Q: What does r²SCAN give for zirconium ruthenium oxide (Zr$_{2}$RuO$_{6}$) in P1?
A: The theoretical density is 6.10 g cm⁻³ and the E$_{coh}$ is 6.66 eV per atom.

Task: estimate the r²SCAN result for ThAg$_{5}$ intermetallic in F$\bar{4}$3m.
Answer: Th 6d orbital occupancy per atom 3.1, thorium 6d band centre (filled states only, Fermi level at zero) -2.56 eV, Th 5f orbital occupancy per atom 0.5, thorium 5f band centre (filled states only, Fermi level at zero) -2.09 eV, Ag 4d orbital occupancy per atom 9.8 and silver 4d band centre (filled states only, Fermi level at zero) -5.08 eV